First-principles data

Formula; Symmetry; Method; Result
BaMoCoP2 (barium molybdenum cobalt phosphide); I-4m2, No. 119; r2SCAN meta-GGA; resistivity times mean free path along worst axis 70.7 ×10⁻¹⁶ Ω m²
Ca-Pd-Ag compound Ca3Pd8Ag; R3m, No. 160; r2SCAN meta-GGA; "field gradient Vzz (Ag) -0.93 ×10²¹ V/m²; field gradient's asymmetry (Ag) 0.00"